[HSE06+SOC] RbNaLi6Si2O8 (space group C2/m), hole transport (remark: The holes are so heavy that they may hop rather than move in bands, which the calculation assumes): thermoelectric power at 600 K and a carrier density of 1e+18 cm⁻³ = 778 μV/K, thermoelectric power at 600 K and a carrier density of 1e+19 cm⁻³ = 580 μV/K, thermoelectric power at 600 K and a carrier density of 1e+20 cm⁻³ = 381 μV/K, thermoelectric power at 600 K and a carrier density of 1e+21 cm⁻³ = 183 μV/K
[HSE06+SOC] Mg3In2S6 (space group R3), hole transport: thermoelectric power at 600 K and a carrier density of 1e+18 cm⁻³ = 693 μV/K, thermoelectric power at 600 K and a carrier density of 1e+19 cm⁻³ = 495 μV/K, thermoelectric power at 600 K and a carrier density of 1e+20 cm⁻³ = 299 μV/K, thermoelectric power at 600 K and a carrier density of 1e+21 cm⁻³ = 116 μV/K
[HSE06+SOC] beta-Ge3N4, n-type conduction: thermoelectric power at 600 K and a carrier density of 1e+18 cm⁻³ = -416 μV/K, thermoelectric power at 600 K and a carrier density of 1e+19 cm⁻³ = -225 μV/K, thermoelectric power at 600 K and a carrier density of 1e+20 cm⁻³ = -77 μV/K
[HSE06+SOC] alpha-BaTi(PO4)2, hole transport: thermoelectric power at 600 K and a carrier density of 1e+18 cm⁻³ = 762 μV/K, thermoelectric power at 600 K and a carrier density of 1e+19 cm⁻³ = 564 μV/K, thermoelectric power at 600 K and a carrier density of 1e+20 cm⁻³ = 366 μV/K, thermoelectric power at 600 K and a carrier density of 1e+21 cm⁻³ = 172 μV/K
[r2SCAN+SOC] TbH2Br (space group R-3m), hole transport: thermoelectric power at 600 K and a carrier density of 1e+18 cm⁻³ = 483 μV/K, thermoelectric power at 600 K and a carrier density of 1e+19 cm⁻³ = 286 μV/K, thermoelectric power at 600 K and a carrier density of 1e+20 cm⁻³ = 97 μV/K
[r2SCAN+SOC] Sr2BiSbO6 (space group C2/m), electrons: thermoelectric power at 600 K and a carrier density of 1e+18 cm⁻³ = -564 μV/K, thermoelectric power at 600 K and a carrier density of 1e+19 cm⁻³ = -369 μV/K, thermoelectric power at 600 K and a carrier density of 1e+20 cm⁻³ = -196 μV/K, thermoelectric power at 600 K and a carrier density of 1e+21 cm⁻³ = -90 μV/K
[HSE06+SOC] Na4P2S6 (space group C2/m), n-type conduction: thermoelectric power at 600 K and a carrier density of 1e+18 cm⁻³ = -559 μV/K, thermoelectric power at 600 K and a carrier density of 1e+19 cm⁻³ = -363 μV/K, thermoelectric power at 600 K and a carrier density of 1e+20 cm⁻³ = -186 μV/K, thermoelectric power at 600 K and a carrier density of 1e+21 cm⁻³ = -67 μV/K
[HSE06] β-Tm2Si2O7, n-type conduction: thermoelectric power at 600 K and a carrier density of 1e+18 cm⁻³ = -491 μV/K, thermoelectric power at 600 K and a carrier density of 1e+19 cm⁻³ = -295 μV/K, thermoelectric power at 600 K and a carrier density of 1e+20 cm⁻³ = -122 μV/K
[r2SCAN+SOC] SiAs4Te7 (space group P-3m1), hole transport (remark: The undoped crystal's own electrons and holes change the coefficient by 10 μV/K or more up to 10¹⁹ per cm³ at 300 K, up to 10²⁰ at 600 K and up to 10²⁰ at 900 K, and the second set's often at heavier doping and lower temperature too. Those values, of which some even have their sign reversed, hang on the gap, and on giving electrons and holes the same relaxation time. r2SCAN usually makes a gap too narrow. HSE06 gives these bands a gap of 0.17 eV): thermoelectric power at 600 K and a carrier density of 1e+20 cm⁻³ = 145 μV/K, thermoelectric power at 600 K and a carrier density of 1e+21 cm⁻³ = 30 μV/K
[r2SCAN+SOC] BaZnSi3O8 (space group P-1), hole transport (remark: The holes are so heavy that they may hop rather than move in bands, which the calculation assumes): thermoelectric power at 600 K and a carrier density of 1e+18 cm⁻³ = 820 μV/K, thermoelectric power at 600 K and a carrier density of 1e+19 cm⁻³ = 621 μV/K, thermoelectric power at 600 K and a carrier density of 1e+20 cm⁻³ = 423 μV/K, thermoelectric power at 600 K and a carrier density of 1e+21 cm⁻³ = 225 μV/K
[r2SCAN+SOC] BaGa2Se2S2 (space group Cccm), n-type conduction: thermoelectric power at 600 K and a carrier density of 1e+18 cm⁻³ = -477 μV/K, thermoelectric power at 600 K and a carrier density of 1e+19 cm⁻³ = -283 μV/K, thermoelectric power at 600 K and a carrier density of 1e+20 cm⁻³ = -119 μV/K, thermoelectric power at 600 K and a carrier density of 1e+21 cm⁻³ = -49 μV/K
[HSE06+SOC] CdI2-type SnSe2, n-type conduction: thermoelectric power at 600 K and a carrier density of 1e+18 cm⁻³ = -614 μV/K, thermoelectric power at 600 K and a carrier density of 1e+19 cm⁻³ = -416 μV/K, thermoelectric power at 600 K and a carrier density of 1e+20 cm⁻³ = -224 μV/K, thermoelectric power at 600 K and a carrier density of 1e+21 cm⁻³ = -68 μV/K
[r2SCAN+SOC] Li4As2O7 (space group P-1), n-type conduction: thermoelectric power at 600 K and a carrier density of 1e+18 cm⁻³ = -522 μV/K, thermoelectric power at 600 K and a carrier density of 1e+19 cm⁻³ = -326 μV/K, thermoelectric power at 600 K and a carrier density of 1e+20 cm⁻³ = -146 μV/K, thermoelectric power at 600 K and a carrier density of 1e+21 cm⁻³ = -38 μV/K
[HSE06+SOC] In3AlSb4 (space group I-42m), holes: thermoelectric power at 600 K and a carrier density of 1e+18 cm⁻³ = 505 μV/K, thermoelectric power at 600 K and a carrier density of 1e+19 cm⁻³ = 311 μV/K, thermoelectric power at 600 K and a carrier density of 1e+20 cm⁻³ = 139 μV/K
[HSE06+SOC] CaSn(AsO4)2 (space group C2/m), hole transport: thermoelectric power at 600 K and a carrier density of 1e+18 cm⁻³ = 754 μV/K, thermoelectric power at 600 K and a carrier density of 1e+19 cm⁻³ = 556 μV/K, thermoelectric power at 600 K and a carrier density of 1e+20 cm⁻³ = 358 μV/K, thermoelectric power at 600 K and a carrier density of 1e+21 cm⁻³ = 164 μV/K
[HSE06+SOC] InGa5As4 (space group R3m), hole transport: thermoelectric power at 600 K and a carrier density of 1e+20 cm⁻³ = 0 μV/K, thermoelectric power at 600 K and a carrier density of 1e+21 cm⁻³ = 3 μV/K